Simulation summary

SevenNet-0 (machine-learned potential) predicts that NbTaV in Imma has a unit cell volume (Z = 4) of 205.0 Å³.
r²SCAN+rVV10 predicts that Cu2SnPS4F in P-1, triclinic has a cell volume V of 354.4 Å³, a number of atoms in the cell of 18 and a volume per atom of 19.69 Å³.
PBEsol gives Zr3VN in C2/m a volume of the unit cell of 343.0 Å³ and a number of atoms in the cell of 20.
PBEsol gives B1 potassium iodide a unit cell volume of 340.6 Å³ and a number of formula units Z of 4.
PET-OMat-S (machine-learned potential) predicts that V4Fe5Ge in P4/mmm, tetragonal has a unit cell volume of 119.1 Å³ and a number of formula units Z of 1.
r²SCAN+rVV10 gives Sn2GeO4 in P42/mbc, tetragonal a volume of the conventional unit cell of 406.0 Å³, a number of atoms in the cell of 28 and a volume per atom of 14.50 Å³.
PET-MAD-S 1.6 (machine-learned potential) predicts that Ga2NSb in P3m1 has a volume of the unit cell (8 atoms) of 146.9 Å³ and a volume per atom of 18.36 Å³.
r2SCAN predicts that TlAuS2 in P4/mbm has a volume of the conventional unit cell of 201.5 Å³ and a number of formula units Z of 2.
BEEF-vdW predicts that MoTlO4 in Cmmm, orthorhombic has a volume of the unit cell of 163.1 Å³, a number of formula units Z of 2 and a volume per atom of 13.59 Å³.
r2SCAN predicts that CoCu3In4 in P4/mmm, tetragonal has a unit cell volume of 131.2 Å³ and a number of atoms in the cell of 8.
optB88-vdW predicts that BaPtGaSnGe in Aem2 has a volume of the unit cell (Z = 4) of 490.5 Å³.
PBEsol predicts that cesium auride oxide (Cs3AuO) in P63/mmc, hexagonal has a cell volume V of 356.3 Å³, a number of formula units Z of 2 and a volume per atom of 35.63 Å³.